Calculated properties

| Crystal | Space group | Case | Method | Remark | Result | measured |
|---|---|---|---|---|---|---|
| L12 TiPt3 | - | - | r2SCAN | - | vibrational free energy (50 K) 25 meV/atom; vibrational free energy (100 K) 21 meV/atom; vibrational free energy (200 K) -1 meV/atom; vibrational free energy (298 K) -35 meV/atom; vibrational free energy (600 K) -181 meV/atom; vibrational free energy (1000 K) -434 meV/atom | - |
| Eu2Mn(BO3)2 | C2/m | - | r²SCAN+U | - | energy of formation -2.88 eV/atom | - |
| Tl3Sm2HoTe6 | C2/m | - | r²SCAN+rVV10 | 4f levels left out | energy above hull 1 meV/atom; density 7.38 g/cm³; formation energy with spin-orbit coupling -1.205 eV/atom | - |
| KNbF6 (potassium hexafluoroniobate(V)) | P42/mcm | n-type conduction | r²SCAN + SOC | The electrons are so heavy that they may hop rather than move in bands, which the calculation assumes | highest power factor over relaxation time (300 K) 2.4 ×10¹⁰ W/(m K² s); highest power factor over relaxation time (600 K) 1.5 ×10¹⁰ W/(m K² s); highest power factor over relaxation time (900 K) 1.0 ×10¹⁰ W/(m K² s) | - |
| PtPbBi6I12 | R-3 | Cl substituting for I (2-fold site), 1 in 24 | HSE06+D3(BJ) | doubtful: it includes the strain energy of another functional's geometry | substitution energy -0.21 eV | - |
| Gd4B4O11F2 | C2/c | - | r2SCAN | - | energy above hull 16 meV/atom; cohesive energy 6.89 eV/atom; density 6.80 g/cm³ | - |
| FeNi6Pt | P-6m2 | - | r²SCAN + SOC | - | spin magnetisation 1.03 T | - |
| AlB2-type NbB2 | P6/mmm | +3.6% biaxial strain in the (10-10) plane | MACE-MPA-0 (machine-learned potential) | - | volume 10.0 Å³/atom | - |
| Na5CuF8 | Cmmm | - | r2SCAN | - | other spins edge below the valence band top 0.25 eV; other spins edge above the conduction band bottom 4.81 eV | - |
| FeB-type manganese monoboride | Pnma | +2% (100) biaxial strain | PBEsol+DMFT | - | calculated band gap 0.00 eV | unstrained MnB (Pnma): band gap = 0 eV (a metal, no gap) |
| Li3Ta3TeO12 | P1 | - | r2SCAN | - | energy above hull 1 meV/atom; cohesive energy 5.96 eV/atom; density 7.07 g/cm³; formation energy with spin-orbit coupling -2.532 eV/atom | - |
| PtSnSe | P213 | - | r²SCAN shifted to the HSE06 gap | - | direct absorption at 589 nm 50 per μm; efficiency of an ideal solar cell 0.5 μm thick by direct absorption 19.8 % | - |